DFT results

Compound; Space group; Method; Result
CaLaAu₂; P2₁/m, No. 11; r2SCAN; "interband ε2 (3 eV) 7.6; interband ε2 (5 eV) 5.8"
SrZnGaGe₂; I4̄m2, No. 119; r2SCAN; "interband ε2 (0.5 eV) 10; interband ε2 (0.75 eV) 23; interband ε2 (1 eV) 27; interband ε2 (1.25 eV) 25; interband ε2 (1.5 eV) 25; interband ε2 (2 eV) 30"
Pt2ZnIn2; P-3m1; r2SCAN; "interband ε2 (0.5 eV) 20; interband ε2 (0.75 eV) 22; interband ε2 (1 eV) 16; interband ε2 (1.25 eV) 13; interband ε2 (1.5 eV) 8.9; interband ε2 (2 eV) 9.1"
Mo₃Te₂S₄; P3m1, No. 156; r2SCAN+rVV10; "interband ε2 (3 eV) 13; interband ε2 (5 eV) 12"
Au2Zn2In; P4/mbm; r2SCAN; "interband ε2 (0.5 eV) 152; interband ε2 (0.75 eV) 78; interband ε2 (1 eV) 54; interband ε2 (1.25 eV) 48; interband ε2 (1.5 eV) 38; interband ε2 (2 eV) 20"
TaMo3; P4/nmm; r2SCAN; "interband ε2 (3 eV) 23; interband ε2 (5 eV) 20"
Sc₆Rh₂Al; Immm, No. 71; r2SCAN; "interband ε2 (3 eV) 11; interband ε2 (5 eV) 7.5"
Cr₂NiRu; I4/mmm, No. 139; r2SCAN; "interband ε2 (0.5 eV) 122; interband ε2 (0.75 eV) 68; interband ε2 (1 eV) 53; interband ε2 (1.25 eV) 48; interband ε2 (1.5 eV) 37; interband ε2 (2 eV) 30"
Ag₂BiSbTe₄; I4̄m2, No. 119; r2SCAN+rVV10; "interband ε2 (0.5 eV) 137; interband ε2 (0.75 eV) 63; interband ε2 (1 eV) 43; interband ε2 (1.25 eV) 39; interband ε2 (1.5 eV) 27; interband ε2 (2 eV) 28"
Sr₂PtSn; P2₁/m, No. 11; r2SCAN; "interband ε2 (3 eV) 9.7; interband ε2 (5 eV) 6.2"
NiTeF₂; R3̄m, No. 166; r2SCAN+U+rVV10; "interband ε2 (3 eV) 1.8; interband ε2 (5 eV) 0.27"
Zn₂Ga₈Al₃; Cmmm, No. 65; r2SCAN; "interband ε2 (3 eV) 10; interband ε2 (5 eV) 2.3"
Sr₂ZrPd₃As₄; P4̄m2, No. 115; r2SCAN; "interband ε2 (0.5 eV) 24; interband ε2 (0.75 eV) 16; interband ε2 (1 eV) 9.9; interband ε2 (1.25 eV) 10; interband ε2 (1.5 eV) 9.1; interband ε2 (2 eV) 11"
BaMo₂H₈; Cm, No. 8; r2SCAN; "interband ε2 (0.5 eV) 2.4; interband ε2 (0.75 eV) 6.3; interband ε2 (1 eV) 10; interband ε2 (1.25 eV) 14; interband ε2 (1.5 eV) 17; interband ε2 (2 eV) 7.4"
Sc2Co3Si4; Cmce; r2SCAN; "interband ε2 (0.5 eV) 56; interband ε2 (0.75 eV) 41; interband ε2 (1 eV) 32; interband ε2 (1.25 eV) 28; interband ε2 (1.5 eV) 21; interband ε2 (2 eV) 16"
Mg6AuGa; I4/mmm; r2SCAN; "interband ε2 (3 eV) 5.6; interband ε2 (5 eV) 1.5"
SnBi₃Sb₄; Amm2, No. 38; r2SCAN+rVV10; "interband ε2 (0.5 eV) 83; interband ε2 (0.75 eV) 33; interband ε2 (1 eV) 49; interband ε2 (1.25 eV) 56; interband ε2 (1.5 eV) 54; interband ε2 (2 eV) 40"
BaAg₂GaSn; P4/nmm, No. 129; r2SCAN; "interband ε2 (3 eV) 7.4; interband ε2 (5 eV) 5.2"
hR24-tungsten triboride; R3̄m, No. 166; r2SCAN; "interband ε2 (3 eV) 19; interband ε2 (5 eV) 11"
Th2Pd2In; P4/mbm; r2SCAN; "interband ε2 (3 eV) 12; interband ε2 (5 eV) 9.8"
Pd₄PtCu₃; Immm, No. 71; r2SCAN; "interband ε2 (3 eV) 10; interband ε2 (5 eV) 5.0"
V₂WMo₂; C2/m, No. 12; r2SCAN; "interband ε2 (3 eV) 21; interband ε2 (5 eV) 18"
VWFe; P4/nmm, No. 129; r2SCAN; "interband ε2 (0.5 eV) 42; interband ε2 (0.75 eV) 37; interband ε2 (1 eV) 34; interband ε2 (1.25 eV) 31; interband ε2 (1.5 eV) 31; interband ε2 (2 eV) 27"
Y₂Cu₂SnSi; P6̄m2, No. 187; r2SCAN; "interband ε2 (0.5 eV) 12; interband ε2 (0.75 eV) 16; interband ε2 (1 eV) 62; interband ε2 (1.25 eV) 26; interband ε2 (1.5 eV) 26; interband ε2 (2 eV) 12"
Au4Zn2Ga; Cmcm; r2SCAN; "interband ε2 (0.5 eV) 63; interband ε2 (0.75 eV) 43; interband ε2 (1 eV) 24; interband ε2 (1.25 eV) 20; interband ε2 (1.5 eV) 25; interband ε2 (2 eV) 19"
Ca₇SnGe₂N₂; Cmmm, No. 65; r2SCAN; "interband ε2 (0.5 eV) 8.9; interband ε2 (0.75 eV) 5.7; interband ε2 (1 eV) 5.0; interband ε2 (1.25 eV) 4.7; interband ε2 (1.5 eV) 6.4; interband ε2 (2 eV) 10"
YNi₃P₂; C2/m, No. 12; r2SCAN; "interband ε2 (3 eV) 11; interband ε2 (5 eV) 8.1"
Ni₂PdAl₂; P4/mbm, No. 127; r2SCAN; "interband ε2 (3 eV) 11; interband ε2 (5 eV) 8.7"
La₂Au₆Ge₃; P6̄2m, No. 189; r2SCAN; "interband ε2 (3 eV) 13; interband ε2 (5 eV) 6.4"
Pd₈Al₂Se; C2/m, No. 12; r2SCAN; "interband ε2 (0.5 eV) 69; interband ε2 (0.75 eV) 42; interband ε2 (1 eV) 30; interband ε2 (1.25 eV) 23; interband ε2 (1.5 eV) 22; interband ε2 (2 eV) 18"
Au₅Si; P1, No. 1; r2SCAN; "interband ε2 (0.5 eV) 45; interband ε2 (0.75 eV) 54; interband ε2 (1 eV) 46; interband ε2 (1.25 eV) 39; interband ε2 (1.5 eV) 34; interband ε2 (2 eV) 23"
Sc₄AgAl₁₂; Im3̄m, No. 229; r2SCAN; "interband ε2 (3 eV) 20; interband ε2 (5 eV) 9.6"